Cu5Sn in R32; PBEsol (remark: without LO-TO splitting); highest optical phonon frequency at Γ 238 cm-1
rhombohedral CuGePSe in R3m, #160, in the CuGePS lattice; HSE06 (remark: without LO-TO splitting); highest optical phonon frequency at Γ 427 cm-1
Al7P5Sb2 in R3m; r2SCAN (remark: without LO-TO splitting); highest optical phonon frequency at Γ 472 cm-1
orthorhombic Tl₃FBr₂ in Immm, #71; r2SCAN (remark: without LO-TO splitting); highest optical phonon frequency at Γ 149 cm-1
NaY2AgSe4 in P2/m, -3% uniaxial strain along [010], other dimensions held; PBEsol (remark: without LO-TO splitting); highest optical phonon frequency at Γ 226 cm-1
hexagonal ZrRhGa in P-62m, #189; r2SCAN (remark: has imaginary modes; without LO-TO splitting); highest optical phonon frequency at Γ 223 cm-1
rhombohedral In₇P₄As₂Sb in R3m, #160; PBEsol (remark: without LO-TO splitting); highest optical phonon frequency at Γ 318 cm-1
orthorhombic Sc₂Te₃ in Fddd, #70; r²SCAN+rVV10 (remark: without LO-TO splitting); highest optical phonon frequency at Γ 254 cm-1